Formula & Space group & Case & Functional & Remark & Result \\
\hline
Sr$_{2}$Cu$_{3}$O$_{4}$Br$_{2}$(001) surface & I4/mmm, tetragonal & terminated by a half-occupied layer of Br, with Sr beneath, from the bulk band edges & r2SCAN & - & surface ionization potential 5.5 eV \\
Y6Ir5Au & Immm & - & r2SCAN & - & worst-axis ρ$_{0λ}$ 24.1 ×10⁻¹⁶ Ω m² \\
La2IrPt3Sn4 & P-4m2 & - & r2SCAN & - & ħω_p 3.81 eV; RMS Fermi velocity 4.63 ×10⁵ m/s; figure of merit ρ$_{0λ}$ 16.6 ×10⁻¹⁶ Ω m²; lowest free-carrier plasma energy 2.22 eV; Drude plasma energy (maximum over directions) 4.39 eV; resistivity–mean free path product along the best axis 12.6 ×10⁻¹⁶ Ω m² \\
LaNi$_{3}$PtIn$_{6}$ & Amm2, orthorhombic & - & PBEsol & - & formation enthalpy -0.4 eV atom⁻¹ \\
AgCuGa$_{2}$O$_{4}$ & P$\bar{6}$m2, hexagonal & holes & r2SCAN + SOC & The undoped crystal's own electrons and holes change the coefficient by 10 μV/K or more up to 10¹⁹ per cm³ at 600 K and up to 10²⁰ at 900 K, and the second set's often at heavier doping and lower temperature too. Those values, of which some even have their sign reversed, hang on the gap, and on giving electrons and holes the same relaxation time. r2SCAN usually makes a gap too narrow. HSE06 gives these bands a gap of 1.64 eV & thermopower at room temperature for a doping level of 1e+18 cm⁻³ 799 μV K⁻¹; thermopower at room temperature for a doping level of 1e+19 cm⁻³ 601 μV K⁻¹; thermopower at room temperature for a doping level of 1e+20 cm⁻³ 402 μV K⁻¹; thermopower at room temperature for a doping level of 1e+21 cm⁻³ 198 μV K⁻¹ \\
ScTi$_{3}$C$_{2}$S$_{2}$ & P3m1, trigonal & - & r2SCAN & - & formation enthalpy -1.4 eV atom⁻¹ \\
PdTa$_{4}$S$_{8}$ & P6$_{3}$/mmc, hexagonal & - & r2SCAN & - & PDOS(E$_{F}$) of palladium 4d orbitals per eV per atom of Pd 0.88; PDOS(E$_{F}$) of tantalum 5d orbitals per eV per atom of Ta 0.76; PDOS(E$_{F}$) of sulfur 3p orbitals per eV per atom of S 0.20 \\
Zr$_{3}$Fe$_{4}$Si$_{4}$ & Immm, orthorhombic & - & r2SCAN & - & worst-axis ρ$_{0λ}$ 52.5 ×10⁻¹⁶ Ω m² \\
CaF$_{2}$ & Fm$\bar{3}$m, cubic & La–Na complex (La$_{\mathrm{Ca}}$–Na$_{\mathrm{Ca}}$) & r2SCAN & - & association energy (La$_{\mathrm{Ca}}$ (q = +1) + Na$_{\mathrm{Ca}}$ (q = 0) → (La$_{\mathrm{Ca}}$-Na$_{\mathrm{Ca}}$) (q = +1), positive = bound) 0.16 eV; association energy (La$_{\mathrm{Ca}}$ (q = +1) + Na$_{\mathrm{Ca}}$ (q = -1) → (La$_{\mathrm{Ca}}$-Na$_{\mathrm{Ca}}$) (q = 0), positive = bound) 0.60 eV; association energy (La$_{\mathrm{Ca}}$ (q = 0) + Na$_{\mathrm{Ca}}$ (q = -1) → (La$_{\mathrm{Ca}}$-Na$_{\mathrm{Ca}}$) (q = -1), positive = bound) 0.11 eV \\
Mo(110)/VB(101) & - & - & r2SCAN+rVV10 & - & W$_{sep}$ 4.75 J m-2; W$_{ad}$ (capped at 2γ_metal) 4.75 J m-2; contact angle 66 °; interface spacing 1.76 angstrom \\
Mg4Bi2N & I4/mmm & - & r2SCAN & - & calculated band gap 0.0 eV \\
La$_{6}$Mg$_{2}$CoRu & Fm$\bar{3}$m, cubic & - & r2SCAN & - & density of states at the Fermi level 1.11 per eV per atom \\
V$_{5}$Fe & Cmmm, orthorhombic & - & r2SCAN & - & PDOS(E$_{F}$) of vanadium 3d orbitals per eV per atom of V 0.84; PDOS(E$_{F}$) of iron 3d orbitals per eV per atom of Fe 0.43 \\
CoNiSi & Pnma, orthorhombic & - & r2SCAN & - & G 94 GPa; Young's modulus (Y) 246 GPa \\
K$_{3}$LaTh$_{2}$Te$_{6}$ & C2/m, monoclinic & - & r2SCAN+rVV10 & - & 5f-projected electron count per Th site in the occupied bands 0.5; mean energy of the filled thorium 5f states measured from the Fermi level -2.75 eV; 5s-projected electron count per Te site in the occupied bands 1.7; mean energy of the filled tellurium 5s states measured from the Fermi level -11.84 eV; 5p-projected electron count per Te site in the occupied bands 4.6; mean energy of the filled tellurium 5p states measured from the Fermi level -3.47 eV \\
Ba3Sr4O7 & Immm & - & r2SCAN & - & position of the strongest Raman peak 240 cm⁻¹; area percentage of the strongest Raman peak 32; scattering efficiency of the strongest Raman-active phonon 9.1 ×10⁻⁹ per cm per sr; Raman efficiency summed over all modes 28 ×10⁻⁹ per cm per sr; average electronic dielectric constant 3.70 \\
full-Heusler Fe$_{2}$TaAl & Fm$\bar{3}$m, cubic & at 600 kelvin & r2SCAN & - & cutoff frequency for 50% of the phonon heat transport in 100 nm grains 116 cm⁻¹; cutoff frequency for 90% of the phonon heat transport in 100 nm grains 275 cm⁻¹ \\
Cs$_{3}$NbH$_{8}$ & Cm, monoclinic & - & r2SCAN shifted to the HSE06 gap & - & refractive index extrapolated to infinite wavelength 1.79; clamped-ion dielectric permittivity ε(∞) 3.21; refractive index at 589 nm 1.84; long-wavelength Δn 0.014; Δn(589 nm) 0.017; Abbe value 24 \\
Al2O3 & - & Mo migration by the interstitial mechanism, corundum, charge +3, unpaired electrons: 3 & r2SCAN & 1 of the search's elastic bands or relaxations gave no result, which could hide a lower path; this method missed its lab check & migration barrier along [0 0 1] 3.73 eV \\
MnAl2AsO8 & Cmmm & - & r2SCAN+U & - & formation enthalpy -2.2 eV atom⁻¹ \\
CsReF$_{8}$ & P4/nmm, tetragonal & n-type carriers & HSE06 + SOC & The electrons are so heavy that they may hop rather than move in bands, which the calculation assumes & thermopower at 900 K for a doping level of 1e+18 cm⁻³ -812 μV K⁻¹; thermopower at 900 K for a doping level of 1e+19 cm⁻³ -614 μV K⁻¹; thermopower at 900 K for a doping level of 1e+20 cm⁻³ -415 μV K⁻¹; thermopower at 900 K for a doping level of 1e+21 cm⁻³ -210 μV K⁻¹ \\
CaCuP & P6$_{3}$/mmc, hexagonal & - & r2SCAN & - & C11 201 GPa; C12 48.8 GPa; C13 36.8 GPa; C33 111 GPa; C44 45.6 GPa \\
CaAl$_{2}$C$_{2}$ & P$\bar{3}$m1, trigonal & at 4 gigapascals & r2SCAN & without LO-TO splitting & highest Γ-point phonon frequency 621 cm⁻¹ \\
anatase TiO$_{2}$ & I4$_{1}$/amd, tetragonal & - & r2SCAN & no self-trapped carrier was found & energy gain on self-trapping of an excess electron 0.00 eV \\